Mg2Al2Se4S (P-3m1) was studied in DFT-HSE06, where its computed band gap E_g equals 2.36 eV.
Within r2SCAN+rVV10, V3S2 (I4/mmm) is found to have an elastic constant C11 of 256 GPa, an elastic constant C12 of 25.1 GPa, an elastic constant C13 of 17.4 GPa, an elastic constant C33 of 59.5 GPa, an elastic constant C44 of 27.9 GPa and an elastic constant C66 of 125 GPa.
Within DFT-r2SCAN, CaNiCuSi (R3m) is found to have a reflectivity for light of wavelength 450 nm of 40 %, a reflectivity for light of wavelength 550 nm of 52 %, a reflectivity for light of wavelength 633 nm of 57 % and a reflectivity for light of wavelength 650 nm of 59 %.
Within DFT-r2SCAN, the LaFe2AsN(102) surface (Cmcm) is found to have a work function φ of 3.35 eV.
Ti2Ir3Zn2 (C2/m) was studied in DFT-r2SCAN, where its color coordinate L* equals 77, its color coordinate a* equals 1, its CIELAB b* (+ yellow, − blue) equals -1 and its chroma (C*_ab) equals 2.
RaCo2N2 (I4/mcm) was studied in DFT-HSE06, where its maximum absolute local magnetic moment on Co (atomic-sphere integration) equals 1.85 μ_B.
indium oxide fluoride (Pbcm) was studied in DFT-r2SCAN, where its In-site V_zz equals 8.70 ×10²¹ V/m², its η_Q(In) equals 0.81, its magnitude of the In quadrupole coupling constant equals 162 MHz, its highest ν_NQR(In) equals 25.6 MHz, its O-site V_zz equals -1.54 ×10²¹ V/m² and its η_Q(O) equals 0.91.
Within DFT-r2SCAN, alpha-strontium monoaluminate is found to have a vibrational contribution to the free energy at 50 K of 79 meV atom⁻¹, a vibrational contribution to the free energy at 100 K of 78 meV atom⁻¹, a vibrational contribution to the free energy at 200 K of 69 meV atom⁻¹, a vibrational contribution to the free energy at 298 K of 54 meV atom⁻¹, a vibrational contribution to the free energy at 600 K of -26 meV atom⁻¹ and a vibrational contribution to the free energy at 1000 K of -184 meV atom⁻¹.
Within r2SCAN+rVV10, TbFe(CN)6·4H2O (Cmcm) is found to have a valence-band separation E_v1 − E_v2 within the VBM spin channel of 0.02 eV.
Ru(10-10) [P63/mmc]/BaO(100) [Fm-3m] was studied in r2SCAN+rVV10 (remark: this method failed a lab check: work of separation), where its work of separation (WoS) equals 1.22 J/m².
Cu2SeBr (R3m) was studied in rev-vdW-DF2, where its E_f equals -0.20 eV/atom.
Within DFT-r2SCAN, Hf2NiZnN (P4/nmm) is found to have a per-atom electron population of the occupied Hf(5d) states of 2.8, an occupied Hf 5d band center relative to the Fermi level of -3.30 eV, a per-atom electron population of the occupied Ni(3d) states of 8.9, an occupied Ni 3d band center relative to the Fermi level of -2.63 eV, a per-atom electron population of the occupied Zn(3d) states of 9.9 and an occupied Zn 3d band center relative to the Fermi level of -7.87 eV.
Cd2Zn2S3Se (Pm) was studied in WC, where its computed smallest direct gap equals 1.150 eV.
Within r2SCAN+U, Zn2VO4 (Imma) (at a temperature of 300 K) is found to have a phonon frequency below which 50% of the heat is carried for a grain size of 100 nm of 79 cm⁻¹ and a phonon frequency below which 90% of the heat is carried for a grain size of 100 nm of 274 cm⁻¹.
Within DFT-r2SCAN, Ho2Co2Al (Immm) is found to have an electronic density of states at the Fermi level N(E_F) of 0.71 per eV per atom.
Ca2ScSbO6 (P21/c) was studied in DFT-r2SCAN, where its square root of the per-axis mean-square displacement (MSD) of Ca at 0 K equals 0.048 Å, its square root of the per-axis mean-square displacement (MSD) of Sc at 0 K equals 0.039 Å, its square root of the per-axis mean-square displacement (MSD) of Sb at 0 K equals 0.028 Å and its square root of the per-axis mean-square displacement (MSD) of O at 0 K equals 0.056 Å.
Within PET-OMAD-S (machine-learned potential), fluorite calcium difluoride (shear strain of +2.25% between the [001] and [110] directions) is found to have an E(ε) − E(0) of 0.718 meV atom⁻¹ and a shearing stress of 0.773 GPa.
Within r2SCAN+rVV10, P42/mnm ZnF2(100) on Fd-3m Ge(110) is found to have a work of separation (WoS) of 1.16 J/m², a smallest cross-interface atomic separation of 1.87 Å and an interface dipole of 0.465 eV.
Within r2SCAN with HSE06 band edges, Va_{O} in Sr2Bi2O2Se3 (C2/m) (remark: further charges may be stable) is found to have a (+2/0) defect level above the top of the valence band of 0.74 eV and a (+2/0) defect level below the bottom of the conduction band of 0.95 eV.
K(111) [Im-3m]/Al(111) [Fm-3m] was studied in r2SCAN+rVV10, where its work of separation (WoS) equals 0.723 J/m², its smallest cross-interface atomic separation equals 3.30 Å and its contact potential difference equals -1.88 eV.
Within r2SCAN+rVV10, Cu(111) [Fm-3m]/PtSi(011) [Pnma] is found to have a work of separation (WoS) of 2.79 J/m², a smallest cross-interface atomic separation of 2.20 Å and a contact potential difference of -0.0669 eV.
Within DFT-r2SCAN, the (100) surface of Ca3Pd4Pb13 (Pm-3n) (slab: large) is found to have a r2SCAN-calculated hydrogen adsorption energy ΔE_H of -0.08 eV.
Sc5RuIn2 (Pbam) was studied in DFT-r2SCAN, where its color coordinate L* equals 76, its color coordinate a* equals 1, its CIELAB b* (+ yellow, − blue) equals 1 and its chroma (C*_ab) equals 2.
ZrNi4Al (F-43m) was studied in DFT-r2SCAN, where its reflectivity for light of wavelength 450 nm equals 56 %, its reflectivity for light of wavelength 550 nm equals 51 %, its reflectivity for light of wavelength 633 nm equals 55 % and its reflectivity for light of wavelength 650 nm equals 57 %.